Computed values

When PdPt<sub>2</sub>Sn<sub>4</sub> in R-3m is calculated with r2SCAN, the superconducting gap Δ is 0.028 meV, the London penetration depth λ<sub>L</sub> is 38 nm, the coherence length is 5500 nm, the electronic heat capacity coefficient renormalised by electron-phonon coupling is 7.1 mJ/(K² mol of formula units), the density of states at the Fermi level for both spins is 0.31 per eV per atom and the plasma energy ħω_p is 6.2 eV.
When Zr6AuIn in Pm-3 is calculated with PBEsol+SOC, the superconducting gap Δ is 0.047 meV, the London penetration depth λ<sub>L</sub> is 71 nm, the coherence length is 1000 nm, the electronic heat capacity coefficient renormalised by electron-phonon coupling is 22 mJ/(K² mol of formula units), the density of states at the Fermi level for both spins is 0.85 per eV per atom and the plasma energy ħω_p is 3.3 eV.
We ran r2SCAN on SrPt<sub>2</sub>Si in P6<sub>2</sub>22 and found that its superconducting gap Δ is 0.059 meV, its London penetration depth λ<sub>L</sub> is 85 nm, its coherence length is 930 nm, its electronic heat capacity coefficient renormalised by electron-phonon coupling is 5.6 mJ/(K² mol of formula units), its density of states at the Fermi level for both spins is 0.41 per eV per atom and its plasma energy ħω_p is 2.8 eV.
We ran r2SCAN on ZrCuGe2 in P4/nmm and found that its superconducting gap Δ is 0.10 meV, its London penetration depth λ<sub>L</sub> is 51 nm, its coherence length is 810 nm, its electronic heat capacity coefficient renormalised by electron-phonon coupling is 5.5 mJ/(K² mol of formula units), its density of states at the Fermi level for both spins is 0.40 per eV per atom and its plasma energy ħω_p is 4.6 eV.
We ran PBEsol on Sc<sub>5</sub>Co<sub>4</sub>Si<sub>10</sub> in P4/mbm and found that its superconducting gap Δ is 0.35 meV, its relative variation of the superconducting energy gap Δ is 90 %, its London penetration depth λ<sub>L</sub> is 84 nm, its coherence length is 130 nm, its electronic heat capacity coefficient renormalised by electron-phonon coupling is 30 mJ/(K² mol of formula units) and its density of states at the Fermi level for both spins is 0.43 per eV per atom.
We ran PBEsol+SOC on IrAuSn<sub>2</sub> in P-3m1 and found that its superconducting gap Δ is 0.076 meV, its London penetration depth λ<sub>L</sub> is 39 nm, its coherence length is 1600 nm, its electronic heat capacity coefficient renormalised by electron-phonon coupling is 5.7 mJ/(K² mol of formula units), its density of states at the Fermi level for both spins is 0.41 per eV per atom and its plasma energy ħω_p is 6.2 eV.
When ZrZn2Ge2 in Cmcm is calculated with r2SCAN, the superconducting gap Δ is 0.062 meV, the London penetration depth λ<sub>L</sub> is 63 nm, the coherence length is 1300 nm, the electronic heat capacity coefficient renormalised by electron-phonon coupling is 5.0 mJ/(K² mol of formula units), the density of states at the Fermi level for both spins is 0.30 per eV per atom and the plasma energy ħω_p is 3.7 eV.
We ran r2SCAN on Sr<sub>3</sub>Al<sub>2</sub>Sn<sub>2</sub> in Immm and found that its superconducting gap Δ is 0.018 meV, its London penetration depth λ<sub>L</sub> is 100 nm, its coherence length is 3900 nm, its electronic heat capacity coefficient renormalised by electron-phonon coupling is 6.7 mJ/(K² mol of formula units), its density of states at the Fermi level for both spins is 0.30 per eV per atom and its plasma energy ħω_p is 2.3 eV.
When LaZn3Ge in Cmcm is calculated with r2SCAN, the superconducting gap Δ is 0.022 meV, the London penetration depth λ<sub>L</sub> is 50 nm, the coherence length is 5100 nm, the electronic heat capacity coefficient renormalised by electron-phonon coupling is 4.7 mJ/(K² mol of formula units), the density of states at the Fermi level for both spins is 0.29 per eV per atom and the plasma energy ħω_p is 4.6 eV.
When Zr<sub>3</sub>SiC in Cmcm is calculated with r2SCAN, the superconducting gap Δ is 0.055 meV, the London penetration depth λ<sub>L</sub> is 61 nm, the coherence length is 1200 nm, the electronic heat capacity coefficient renormalised by electron-phonon coupling is 8.3 mJ/(K² mol of formula units), the density of states at the Fermi level for both spins is 0.51 per eV per atom and the plasma energy ħω_p is 3.8 eV.
When SrRh<sub>6</sub>As<sub>4</sub> in P-6m2 is calculated with r2SCAN, the superconducting gap Δ is 0.093 meV, the London penetration depth λ<sub>L</sub> is 76 nm, the coherence length is 550 nm, the electronic heat capacity coefficient renormalised by electron-phonon coupling is 17 mJ/(K² mol of formula units), the density of states at the Fermi level for both spins is 0.46 per eV per atom and the plasma energy ħω_p is 3.1 eV.
We ran PBEsol+SOC on YSn<sub>2</sub> in Cmcm and found that its superconducting gap Δ is 0.043 meV, its London penetration depth λ<sub>L</sub> is 48 nm, its coherence length is 2500 nm, its electronic heat capacity coefficient renormalised by electron-phonon coupling is 4.5 mJ/(K² mol of formula units), its density of states at the Fermi level for both spins is 0.45 per eV per atom and its plasma energy ħω_p is 4.9 eV.
We ran r2SCAN on TiTaC<sub>2</sub> in R-3m and found that its superconducting gap Δ is 0.47 meV, its relative variation of the superconducting energy gap Δ is 39 %, its London penetration depth λ<sub>L</sub> is 38 nm, its coherence length is 220 nm, its electronic heat capacity coefficient renormalised by electron-phonon coupling is 4.1 mJ/(K² mol of formula units) and its density of states at the Fermi level for both spins is 0.28 per eV per atom.
We ran r2SCAN on LaNi<sub>2</sub>Si<sub>2</sub> in I4/mmm and found that its superconducting gap Δ is 0.11 meV, its London penetration depth λ<sub>L</sub> is 51 nm, its coherence length is 620 nm, its electronic heat capacity coefficient renormalised by electron-phonon coupling is 10 mJ/(K² mol of formula units), its density of states at the Fermi level for both spins is 0.59 per eV per atom and its plasma energy ħω_p is 4.6 eV.
We ran r2SCAN on Sc<sub>4</sub>Se<sub>3</sub>S<sub>2</sub> in C2/m and found that its superconducting gap Δ is 0.041 meV, its London penetration depth λ<sub>L</sub> is 73 nm, its coherence length is 1600 nm, its electronic heat capacity coefficient renormalised by electron-phonon coupling is 12 mJ/(K² mol of formula units), its density of states at the Fermi level for both spins is 0.41 per eV per atom and its plasma energy ħω_p is 3.2 eV.
We ran r2SCAN on La<sub>2</sub>Rh<sub>3</sub>Si<sub>5</sub> in Ibam and found that its superconducting gap Δ is 0.53 meV, its relative variation of the superconducting energy gap Δ is 50 %, its London penetration depth λ<sub>L</sub> is 98 nm, its coherence length is 75 nm, its electronic heat capacity coefficient renormalised by electron-phonon coupling is 18 mJ/(K² mol of formula units) and its density of states at the Fermi level for both spins is 0.45 per eV per atom.